## PtTi2 (Fm-3m)
SCAN results
unit cell volume: 222.8 Å³
number of formula units Z: 4

## CeCoNiAs₂ (P4/nmm, No. 129)
DFT-PBEsol results
unit cell volume: 156.0 Å³
number of formula units Z: 2
volume per atom: 15.60 Å³

## InGaO₃ II
CHGNet 0.3.0 (machine-learned potential) results
unit cell volume: 120.3 Å³
number of atoms in the cell: 10

## Ca₂CdP₂ (Cmc2₁, No. 36)
DFT-HSE06 results
unit cell volume: 477.2 Å³
number of formula units Z: 4

## Ca₃LaBi₂ (I4mm, No. 107)
r²SCAN+rVV10 results
unit cell volume (12 atoms): 395.3 Å³

## KRuF₄ (P2₁/c, No. 14)
DFT-r2SCAN results
unit cell volume (12 atoms): 173.2 Å³

## thallium hexafluorosilicate (Fm-3m, No. 225)
DFT-PBEsol results
unit cell volume (36 atoms): 594.8 Å³

## Cs2PbO2 (P-1)
DFT-HSE06 results
unit cell volume (20 atoms): 591.8 Å³
volume per atom: 29.59 Å³

## Zr15WO9N16 (R3)
DFT-PBEsol results
unit cell volume (hexagonal axes, Z = 3): 1535 Å³

## WMoS2Se2 (P-6m2)
DFT (LDA) results
unit cell volume (6 atoms): 109.7 Å³
volume per atom: 18.29 Å³

## Mo2Si (I4/mcm)
DFT-r2SCAN results
unit cell volume (12 atoms): 173.2 Å³

## Cs2KAu3C6 (C2/m)
DFT-r2SCAN results
unit cell volume (Z = 2): 666.6 Å³

## titanium diselenide (P6₃/mmc, No. 194)
r²SCAN+D4 results
unit cell volume (Z = 2): 136.7 Å³
volume per atom: 22.79 Å³

## Zn3In20SnO32 (P-43m)
r²SCAN+rVV10 results
unit cell volume (56 atoms): 761.0 Å³

## PtTe (R-3m, No. 166)
rev-vdW-DF2 results
unit cell volume (hexagonal axes, 12 atoms): 278.8 Å³

## Fe₂InCrSe₆ (C2/m, No. 12)
DFT-r2SCAN results
unit cell volume (40 atoms): 1005 Å³

## La₆NiAl₄SiO₁₈ (I4/mmm, No. 139)
DFT-HSE06 results
unit cell volume (60 atoms): 649.2 Å³
volume per atom: 10.82 Å³

## boron antimonide (F-43m, No. 216)
HSE06+D3 results
unit cell volume (Z = 4): 137.8 Å³

## InGa3S6 (P-31m)
r²SCAN+rVV10 results
unit cell volume (20 atoms): 432.0 Å³
volume per atom: 21.60 Å³

## CsSbN₂ (Fd-3m, No. 227)
DFT-HSE06 results
remark: doubtful: two programs disagree under PBEsol
unit cell volume (32 atoms): 697.6 Å³

## Ni2Pt8Cu (C2/m)
DFT-r2SCAN results
unit cell volume: 314.4 Å³
number of formula units Z: 2

## MnCoNi₆ (P4/mmm, No. 123)
PET-OMat-S (machine-learned potential) results
unit cell volume (Z = 1): 88.58 Å³

## Be₂PoTe (I-42d, No. 122)
r²SCAN+rVV10 results
unit cell volume: 378.1 Å³
number of formula units Z: 4

## magnesium stannide (P-62m, No. 189)
PET-MAD-S 1.6 (machine-learned potential) results
unit cell volume: 137.7 Å³
number of atoms in the cell: 6

## LuIrF₆ (R-3, No. 148)
B3LYP+SOC results
unit cell volume (hexagonal axes): 424.3 Å³
number of formula units Z: 3

## ZrSn₂Te₆ (P-31c, No. 163)
rev-vdW-DF2 results
unit cell volume: 568.8 Å³
number of formula units Z: 2

## TlGeVCl₆ (P312, No. 149)
r²SCAN+U+rVV10 results
unit cell volume: 254.1 Å³
number of atoms in the cell: 9

## spinel sodium tungstate
DFT-r2SCAN results
unit cell volume (Z = 8): 751.0 Å³

## BaSrHf₂O₆ (P4/mmm, No. 123)
DFT-PBEsol results
unit cell volume: 141.1 Å³
number of atoms in the cell: 10
volume per atom: 14.11 Å³

## Sc2SeTe (P63/mmc)
DFT-HSE06 results
unit cell volume (8 atoms): 183.1 Å³

## cadmium hafnate (R32, No. 155)
DFT-PBEsol results
unit cell volume (hexagonal axes, 30 atoms): 390.2 Å³

## 2H-gallium arsenide
DFT-PBE results
unit cell volume (4 atoms): 94.91 Å³
volume per atom: 23.73 Å³